Simulation summary

La2Br5 (space group P2_1/m) by r2SCAN+rVV10 => separation of the two highest valence bands in the VBM spin channel 0.00 eV
Ca2Pb2ZrTi3O12 (space group P1) by r2SCANh => calculated Eg 2.78 eV
BaSi6ON8 (space group Imm2), oxygen monovacancy (VO) by r2SCAN with HSE06 band edges (remark: further charges may be stable) => 0–0 transition energy for hole capture starting from charge state -1 4.68 eV, Franck–Condon shift for hole capture at charge -1 0.89 eV, average phonon energy for hole capture in charge state -1 85 meV, lower limit of the Huang-Rhys parameter for hole capture at q = -1 10.5, classical activation barrier to radiationless hole capture at a centre of charge -1 4.02 eV, free-to-bound emission peak (radiative hole capture, initial q = -1) 3.79 eV
zinc-blende GaP, V_Ga-mediated Si_Ga diffusion, charge state -2 by CCSD(T) embedded in RPA+ (remark: this method missed its lab check) => 3D migration barrier 2.58 eV
BaCa5Te6 (space group C2/m) by r2SCAN+rVV10 => bulk modulus K 40 GPa
Ge5AsTe4 (space group I4/mmm) by r2SCAN+rVV10 => DOS at the Fermi level (SOC included) 0.41 per eV per atom
C20H24CdCl2N8 (space group P-1) by r2SCAN+rVV10 shifted to the HSE06 gap => 589 nm refractive index along an indicatrix axis inclined at 39° to b 1.65, index of refraction at 589 nm for light polarized 25° from the c-axis 1.80, real part of the refractive index for E ∥ a at 589 nm 2.03
Ti3Fe2In (space group P4/mmm) by r2SCAN => DOS at the Fermi level 0.55 per eV per atom
YIrH6 (space group R-3m) by HSE06 => bulk modulus K 85 GPa
Co(VO)2(PO4)2 (space group P2_1/c) by r2SCAN+U => maximum sphere-projected spin moment 2.60 Bohr magnetons, energy difference E_non-AM − EAM between the most stable non-altermagnetic and altermagnetic orders -5.6 meV per magnetic atom
h-BN (space group P63/mmc), +2.4% biaxial strain in the (0001) plane, other dimensions held by LDA (VWN) => calculated Eg 3.88 eV [experiment: unstrained BN (hexagonal (α-BN), P63/mmc): band gap 6.0 eV (approximate)]
Pt9Zn2Sn (space group P4/mmm) by r2SCAN (remark: metallic, and in good metals electrons carry most of the heat) => ratio of bulk modulus to shear modulus 3.12, vl 4.25 km/s, sound velocity vT (shear mode) 2.01 km/s, mean sound velocity vm 2.27 km/s, θD 272 K, minimum lattice contribution to the thermal conductivity 0.75 W m⁻¹ K⁻¹
CsRbPdF6 (space group P3m1) by r2SCAN => calculated smallest direct band-gap energy Eg,dir 2.78 eV
La2Bi4O9 (space group C2), hole carriers by r2SCAN + spin-orbit coupling => thermopower at 300 K for a doping level of 1e+18 cm⁻³ 644 μV/K, thermopower at 300 K for a doping level of 1e+19 cm⁻³ 446 μV/K, thermopower at 300 K for a doping level of 1e+20 cm⁻³ 248 μV/K, thermopower at 300 K for a doping level of 1e+21 cm⁻³ 65 μV/K
PaUTi (space group C2/m) by r2SCAN => V/N 20.1 Å³ per atom
Pt2PdIn (space group P4/mmm) by r2SCAN => unscreened Drude plasma energy 4.96 eV, lowest bare plasma energy over all polarisations 4.63 eV, lowest plasmon energy 22.42 eV, localized surface plasmon resonance quality factor −ε1/ε2 at 633 nm 0.31, solar absorptance at zero transmittance 36 %, daylight transmittance of a 10 nm film 19 %